Computed values

Calculations on ordered Zr0.5Ti0.5Te3 in Pm, no. 6 with PBEsol+DMFT yield a Sommerfeld coefficient γ of 2.716 mJ/(mol K²).
With PBEsol+DMFT, we obtain for CoGaGe in P4/nmm, no. 129 (+1.2% (001) biaxial strain) a Sommerfeld coefficient γ of 6.753 mJ/(mol K²).
Calculations on Hf3TiN2 in Amm2 (+0.5% biaxial strain in the (001) plane) with PBEsol+DMFT yield a Sommerfeld coefficient γ of 7.356 mJ/(mol K²).
Calculations on Ca3CoC4 in C2/m (-1% biaxial strain in the (100) plane) with PBEsol+DMFT yield a Sommerfeld coefficient γ of 18.656 mJ/(mol K²).
With PBEsol+DMFT, we obtain for CaNiN (calcium nickel nitride) in P4/mmm, no. 123 (+1.6% axial strain along [001] at fixed cross-section) a Sommerfeld coefficient γ of 6.081 mJ/(mol K²).
Calculations on BiTiO3 in P63/mmc (on the lattice of GdTiO3) with PBEsol+DMFT yield a Sommerfeld coefficient γ of 15.260 mJ/(mol K²).
With PBEsol+DMFT, we obtain for Sn2VSSe5 in P3m1 a Sommerfeld coefficient γ of 83.961 mJ/(mol K²).
Calculations on FeIr3 in P4/mmm, no. 123 with PBEsol+DMFT yield a Sommerfeld coefficient γ of 14.244 mJ/(mol K²).
Calculations on Zn3CuS4 in P-43m, no. 215 (+1% [111] uniaxial strain) with PBEsol+DMFT yield a Sommerfeld coefficient γ of 7.384 mJ/(mol K²).
Calculations on MnNiZn6 in I4/mmm (at 12 GPa) with PBEsol+DMFT yield a Sommerfeld coefficient γ of 9.080 mJ/(mol K²).
Calculations on rutile NbO2 in P42/mnm with PBEsol+DMFT yield a Sommerfeld coefficient γ of 4.227 mJ/(mol K²).
With PBEsol+DMFT, we obtain for MgNiGa in P-62m, no. 189 a Sommerfeld coefficient γ of 3.627 mJ/(mol K²).
With PBEsol+DMFT, we obtain for MoIr5 in Cmmm, no. 65 (under 12 GPa) a Sommerfeld coefficient γ of 10.572 mJ/(mol K²).
With PBEsol+DMFT, we obtain for MgCrMn2B4 in Pmmm, no. 47 a Sommerfeld coefficient γ of 14.456 mJ/(mol K²).
With PBEsol+DMFT, we obtain for a (10-10)-cut slab of WRu5 (film thickness ca. 8 Å, Miller–Bravais indices {11-20} in the hexagonal parent, Ir substitution at the outermost Ru positions) a Sommerfeld coefficient γ of 18.024 mJ/(mol K²).
With PBEsol+DMFT, we obtain for the (110) surface of BaVS3 in Cmc21 (17.2 Å film) a Sommerfeld coefficient γ of 25.600 mJ/(mol K²).
With PBEsol+DMFT, we obtain for VNiBi in P63/mmc, no. 194 (remark: not the ground state) a Sommerfeld coefficient γ of 28.719 mJ/(mol K²).
With PBEsol+DMFT, we obtain for Hf3TiCN3 in Pmmm, no. 47 a Sommerfeld coefficient γ of 7.888 mJ/(mol K²).
Calculations on LaZr2Ni in P4/mmm, no. 123 with PBEsol+DMFT yield a Sommerfeld coefficient γ of 13.468 mJ/(mol K²).
Calculations on 2H-vanadium(IV) sulfide (VS2) with PBEsol+DMFT yield a Sommerfeld coefficient γ of 12.177 mJ/(mol K²).
With PBEsol+DMFT, we obtain for RuPdP in F-43m a Sommerfeld coefficient γ of 3.213 mJ/(mol K²).
With PBEsol+DMFT, we obtain for MgRuO4 in P2/c, no. 13 a Sommerfeld coefficient γ of 13.284 mJ/(mol K²).
Calculations on Heusler Ni2CuSn (+1% [110] uniaxial strain) with PBEsol+DMFT yield a Sommerfeld coefficient γ of 5.884 mJ/(mol K²).
With PBEsol+DMFT, we obtain for TiVS2 in P-3m1 a Sommerfeld coefficient γ of 11.220 mJ/(mol K²).
With PBEsol+DMFT, we obtain for MoAl2Cu in Pmmm a Sommerfeld coefficient γ of 5.728 mJ/(mol K²).
Calculations on BaPd4O8 in R-3m, no. 166 (same cell size and shape as BaNi4O8) with PBEsol+DMFT yield a Sommerfeld coefficient γ of 32.64 mJ/(mol K²).
Calculations on ScRu3Sn2 in P-3m1 with PBEsol+DMFT yield a Sommerfeld coefficient γ of 4.800 mJ/(mol K²).
Calculations on HfV2N in Cmc21 (on the lattice of HfTi2N) with PBEsol+DMFT yield a Sommerfeld coefficient γ of 12.060 mJ/(mol K²).
With PBEsol+DMFT, we obtain for Zr3MnAl3Si2 in P-62m, no. 189 a Sommerfeld coefficient γ of 10.809 mJ/(mol K²).
Calculations on Hf2PdCu2 in I4/mmm, no. 139 with PBEsol+DMFT yield a Sommerfeld coefficient γ of 11.475 mJ/(mol K²).
With PBEsol+DMFT, we obtain for Ti6GaN in R-3, no. 148 a Sommerfeld coefficient γ of 24.936 mJ/(mol K²).
Measurements on LaRu2Si2 (I4/mmm) find a Sommerfeld coefficient of 6.5 mJ/(mol K²) (ThCr2Si2 type). With PBEsol+DMFT, we obtain for LaRu2Si2 in I4/mmm, no. 139 a Sommerfeld coefficient γ of 5.460 mJ/(mol K²).